Calculated properties

1. C15 LaNi2 (space group Fd-3m): DFT-r2SCAN conventional cell volume (Z = 8) 390.6 Å³, volume per atom 16.27 Å³
2. Sn2Mn2S3Te (space group Pm): MACE-MPA-0 (machine-learned potential) cell volume V 216.2 Å³, number of atoms in the cell 8, volume per atom 27.03 Å³
3. LaCuHf2O6 (space group P4/mmm): DFT-PBE volume of the unit cell (Z = 1) 138.0 Å³
4. orthorhombic SnPt₂Zn₂O₈ (space group Pnnm, no. 58): DFT-r2SCAN conventional cell volume (Z = 2) 293.8 Å³, volume per atom 11.30 Å³
5. monoclinic AgC₅N₆H₃ (space group P2₁/c, no. 14): MS0 unit cell volume 672.7 Å³, number of atoms in the cell 60
6. tetragonal NiNbSi (space group P4/nmm, no. 129): DFT (LDA) cell volume V (Z = 2) 78.48 Å³
7. orthorhombic Al₂AcLaO₆ (space group Pmma, no. 51): DFT-r2SCAN unit cell volume (20 atoms) 224.0 Å³, volume per atom 11.20 Å³
8. WRu2Co3 (space group P3m1): DFT-PBEsol conventional cell volume 74.27 Å³, number of atoms in the cell 6